Compound	Functional	Work of separation per unit area [J/m2]	Shortest distance across the interface [Å]	Interfacial dipole shift [eV]
GaSb(100) grown on OsAl2(001)	r2SCAN+rVV10	1.72	2.55	1.16